When AlRuSc [I4mm, No. 107] is calculated with r²SCAN, the threshold photon energy ħω_ib for interband absorption is 0.47 eV, the solar absorptivity of the opaque material is 49 %, the daylight transmittance of a 10 nm film is 23 %, the spectral width of the indefinite-permittivity range is 0.00 eV and the mean ε2 over 800–2500 nm (interband only, no Drude term) is 22.

We ran r²SCAN on AlFGeSr [P4/nmm, No. 129] and found that its threshold photon energy ħω_ib for interband absorption is 0.38 eV, its solar absorptivity of the opaque material is 67 %, its daylight transmittance of a 10 nm film is 55 %, its spectral width of the indefinite-permittivity range is 0.00 eV and its mean ε2 over 800–2500 nm (interband only, no Drude term) is 0.45.

We ran r2SCAN+rVV10 on AgCaSb [P6$_{3}$/mmc, No. 194] and found that its threshold photon energy ħω_ib for interband absorption is 0.83 eV, its solar absorptivity of the opaque material is 54 %, its daylight transmittance of a 10 nm film is 16 %, its spectral width of the indefinite-permittivity range is 0.00 eV and its mean ε2 over 800–2500 nm (interband only, no Drude term) is 1.8.